First-principles data

r²SCAN predicts that Ga2O3 doped to 10^18 cm⁻³ with magnesium, grown at 950 °C in 10^0 bar of hydrogen with the anion chemical potential a fraction 1 of the way from the anion-poor to the anion-rich limit, and subsequently annealed at 950 °C (remark: hydrogen from H2 or its compound with the anion, whichever gives it the lower chemical potential) has an acceptor ionisation energy of 0.385 eV.